Computed values

1. FeRu2(CO)6Cl6·2H2O [P2_1/c, No. 14]: r2SCAN+U+rVV10 total magnetic moment per atom 0.15 μB per atom
2. SrHf2CoP4 [R-3m]: DFT-r2SCAN total magnetic moment per atom 0.00 μB per atom
3. LaY3Co2 [C2/m, No. 12]: DFT-r2SCAN total magnetic moment per atom 0.11 μB per atom
4. AcWO4 [C2/c, No. 15]: r2SCAN+U total magnetic moment per atom 0.00 μB per atom
5. SrSc5In3 [P6_3/mcm, No. 193]: DFT-r2SCAN total magnetic moment per atom 0.20 μB per atom
6. Zr2CoAl3 [R-3m]: DFT-r2SCAN total magnetic moment per atom 0.00 μB per atom
7. Sr6Ti3MoO14 [Pmm2, No. 25]: r2SCAN+U total magnetic moment per atom 0.00 μB per atom
8. MnSO4 [Cmcm]: BLYP+U total magnetic moment per atom 0.83 μB per atom
9. Mg3CoPd12 [P4/mmm, No. 123]: DFT-r2SCAN total magnetic moment per atom 0.00 μB per atom
10. Sc3As [Cmcm]: DFT-r2SCAN (remark: the magnetic order is undecided) total magnetic moment per atom 0.22 μB per atom
11. LaCo2AlO5 [Cmcm, No. 63]: r2SCAN+U total magnetic moment per atom 0.00 μB per atom
12. VGe2I6 [C2/m, No. 12]: rVV10 total magnetic moment per atom 0.33 μB per atom